DFT results

Y3Fe5O12 garnet | r2SCAN+U | total spin moment per formula unit 5.0 μB
orthorhombic TlSrCl3 (Pnma, #62) | r2SCAN+rVV10 | total spin moment per formula unit 0.00 μB
orthorhombic HgZnCl4 (I222, #23) | r2SCAN+rVV10 | total spin moment per formula unit 0.00 μB
monoclinic Y6CoRh2 (P2_1/c, #14) | r2SCAN | total spin moment per formula unit 0.00 μB
Zn4HfN4 (P2/c) | r2SCAN | total spin moment per formula unit 0.00 μB
tetragonal LiCoSeCl (P4/nmm, #129) | r2SCAN+rVV10 | total spin moment per formula unit 0.00 μB
tetragonal RbCaS (P4/nmm, #129) | r2SCAN | total spin moment per formula unit 0.00 μB
monoclinic Co4Ni3Pt2Cu (Cm, #8) | PBEsol (remark: another spin order may be lower) | total spin moment per formula unit 9.45 μB
PtSnO4 (P2/m) | r2SCAN | total spin moment per formula unit 0.00 μB
RaCu2BiSb (P4/nmm) | r2SCAN+rVV10 | total spin moment per formula unit 0.00 μB
orthorhombic Ta2Cr4Si5 (Ibam, #72) | r2SCAN | total spin moment per formula unit 0.00 μB
CuHgTeI (Pna21) | r2SCAN+rVV10 | total spin moment per formula unit 0.00 μB
cubic CuAsF6 (Fm-3m, #225) | r2SCAN | total spin moment per formula unit 0.00 μB
hexagonal Ti3WC4 (P6_3mc, #186) | r2SCAN | total spin moment per formula unit 0.00 μB
LiMnF4 (P21/c) | PBEsol (remark: other calculations of this phase find no net moment) | total spin moment per formula unit 4.00 μB
trigonal ZnIn3S4 (P3m1, #156) | r2SCAN+rVV10 | total spin moment per formula unit 0.00 μB